{"compound": "AgAuO2", "space_group": "No. 63", "method": "HSE06", "unit cell volume (Z = 4) [Å³]": 257.9}
{"compound": "CaMg2Sb2", "space_group": "No. 164", "method": "PBEsol", "cell volume V [Å³]": 139.3, "number of formula units Z": 1}
{"compound": "CoNi2", "space_group": "No. 164", "method": "EAM (force field)", "unit cell volume (3 atoms) [Å³]": 32.95, "volume per atom [Å³]": 10.98}
{"compound": "Mn2FePt", "space_group": "I-4m2", "method": "r²SCAN", "volume of the conventional unit cell (Z = 2) [Å³]": 110.3}